Calculations on TaO2F (space group Imma) with DFT-r2SCAN yield a shortest Ta–O distance of 1.88 Å and a shortest Ta–F distance of 2.11 Å.
Calculations on TiRh6Al (space group P4/mmm) with DFT-r2SCAN yield a first-neighbor distance r(Rh–Rh) of 2.67 Å, a shortest Rh–Al distance of 2.68 Å and a shortest Ti–Rh distance of 2.69 Å.
With DFT-r2SCAN, we obtain for Zr2FePdBi2 (space group I-42d) a shortest Fe–Bi distance of 2.70 Å, a shortest Zr–Fe distance of 2.70 Å and a shortest Pd–Bi distance of 2.79 Å.
Calculations on Fr2La6N2Te7 (space group C2/m) with r2SCAN+rVV10 yield a shortest La–N distance of 2.27 Å, a shortest La–Te distance of 3.20 Å and a shortest Fr–Te distance of 3.97 Å.
With DFT-r2SCAN, we obtain for Pd2HfGa (space group Fm-3m) a shortest Pd–Ga distance of 2.76 Å and a shortest Pd–Hf distance of 2.76 Å.
Calculations on Tl2MnSnSe4 (space group I-42m) with r2SCAN+rVV10 yield a shortest Sn–Se distance of 2.55 Å, a shortest Mn–Se distance of 2.58 Å and a first-neighbor distance r(Tl–Tl) of 3.36 Å.
Calculations on InSnTe3 (space group C2/m) with r2SCAN+rVV10 yield a shortest In–Te distance of 2.89 Å and a shortest Sn–Te distance of 2.95 Å.
With DFT-r2SCAN, we obtain for AgTiTeO6 (space group C2/c) a shortest Te–O distance of 1.90 Å, a shortest Ti–O distance of 1.91 Å and a shortest Ag–O distance of 2.17 Å.
Calculations on Sc4N3 (space group R-3m) with DFT-r2SCAN yield a shortest Sc–N distance of 2.16 Å.
Calculations on CePuRh2P2 (space group P-3m1) with DFT-r2SCAN yield a shortest Rh–P distance of 2.38 Å, a shortest Pu–P distance of 2.96 Å and a shortest Ce–Rh distance of 2.99 Å.
Calculations on Na3CoPd3O8 (space group C2/m) with r2SCAN+U yield a shortest Pd–O distance of 2.03 Å, a shortest Co–O distance of 2.05 Å and a shortest Na–O distance of 2.28 Å.
Calculations on K3La2YSe6 (space group C2/m) with r2SCAN+rVV10 yield a shortest Y–Se distance of 2.90 Å, a shortest La–Se distance of 3.01 Å and a shortest K–Se distance of 3.28 Å.
Calculations on CaPd4Pt2 (space group I4/mmm) with DFT-r2SCAN yield a first-neighbor distance r(Pt–Pt) of 2.65 Å, a first-neighbor distance r(Pd–Pd) of 2.73 Å and a shortest Ca–Pd distance of 2.80 Å.
With DFT-r2SCAN, we obtain for LaNi3CuAl (space group P2/m) a shortest Ni–Al distance of 2.47 Å, a first-neighbor distance r(Ni–Ni) of 2.48 Å, a shortest Ni–Cu distance of 2.54 Å and a shortest La–Ni distance of 2.89 Å.
Calculations on SrRh2Sb2 (space group C2/m) with DFT-r2SCAN yield a shortest Rh–Sb distance of 2.59 Å and a shortest Sr–Rh distance of 3.35 Å.
With DFT-r2SCAN, we obtain for MnHf4N5 (space group I4/m) a shortest Hf–N distance of 2.23 Å and a shortest Mn–N distance of 2.25 Å.
With DFT-r2SCAN, we obtain for Y4MgNi (space group F-43m) a shortest Y–Ni distance of 2.80 Å, a first-neighbor distance r(Mg–Mg) of 3.05 Å and a shortest Y–Mg distance of 3.33 Å.
With DFT-r2SCAN, we obtain for V6FePd (space group Pm-3) a first-neighbor distance r(V–V) of 2.30 Å, a shortest V–Fe distance of 2.62 Å and a shortest V–Pd distance of 2.65 Å.
Calculations on Mg3Ni2In (space group Fd-3m) with DFT-r2SCAN yield a shortest Ni–In distance of 2.57 Å and a shortest Mg–Ni distance of 2.76 Å.
Calculations on PbMnO3 (space group Pm-3m) with r2SCAN+U yield a shortest Mn–O distance of 1.93 Å and a shortest Pb–O distance of 2.72 Å.
Calculations on SrTi4(AsO4)6 (space group R-3) with DFT-r2SCAN yield a shortest As–O distance of 1.68 Å, a shortest Ti–O distance of 1.88 Å and a shortest Sr–O distance of 2.55 Å.
With DFT-r2SCAN, we obtain for TlFeVS3 (space group P2_1/m) a shortest Fe–S distance of 2.20 Å, a shortest V–S distance of 2.45 Å and a shortest Tl–S distance of 2.99 Å.
With DFT-r2SCAN, we obtain for TlTiSbO6 (space group P312) a shortest Ti–O distance of 1.96 Å, a shortest Sb–O distance of 1.98 Å and a shortest Tl–O distance of 2.29 Å.
Calculations on LaMo2O6 (space group P21) with r2SCAN+U yield a shortest Mo–O distance of 1.88 Å and a shortest La–O distance of 2.37 Å.
Calculations on La2Cu3Zn4Ga (space group P-4m2) with DFT-r2SCAN yield a shortest Cu–Zn distance of 2.45 Å, a shortest Zn–Ga distance of 2.53 Å and a shortest La–Zn distance of 3.25 Å.
Calculations on ZrMn6Ge6 (space group Immm) with DFT-r2SCAN yield a shortest Mn–Ge distance of 2.49 Å, a first-neighbor distance r(Ge–Ge) of 2.60 Å and a shortest Zr–Ge distance of 2.76 Å.
Calculations on Cs2RbUF8 (space group I-4m2) with r2SCAN+U yield a shortest U–F distance of 2.20 Å, a shortest Rb–F distance of 2.92 Å and a shortest Cs–F distance of 2.95 Å.
With DFT-r2SCAN, we obtain for HfB (space group Cmcm) a first-neighbor distance r(B–B) of 1.91 Å and a shortest Hf–B distance of 2.51 Å.
With DFT-r2SCAN, we obtain for Sm2Si2O7 (space group P2_1/c) a shortest Si–O distance of 1.60 Å and a shortest Sm–O distance of 2.30 Å.
Calculations on PdPt3Zn (space group P2_1/m) with DFT-r2SCAN yield a shortest Pt–Zn distance of 2.63 Å and a shortest Pd–Pt distance of 2.74 Å.
With DFT-r2SCAN, we obtain for Ta2Pd9Au (space group P4/mmm) a shortest Ta–Pd distance of 2.65 Å, a first-neighbor distance r(Pd–Pd) of 2.75 Å and a shortest Pd–Au distance of 2.79 Å.
With DFT-r2SCAN, we obtain for Ca4Au3As (space group I4/mmm) a shortest Ca–Au distance of 3.08 Å and a shortest Ca–As distance of 3.12 Å.